{"formula": "UFe2Si2", "sg": "I4/mmm", "xc": "GGA-PBEsol", "unit-cell volume (10 atoms) [Å³]": 139.5}